Formula & Space group & Method & Calculated smallest direct gap [eV] \\
\hline
triclinic CdMn2(P2O7)2 & P-1, triclinic & HSE06 hybrid DFT & 3.27 \\